We ran DFT (r2SCAN) on PdAl₂ [P6̄2m] and found that its unit cell volume (Z = 3) is 134.6 Å³.
When TaTi₃Ge₄Si₄ [C2] is calculated with PET-OMat-S (machine-learned potential), the volume of the conventional unit cell is 366.2 Å³ and the number of atoms in the cell is 24.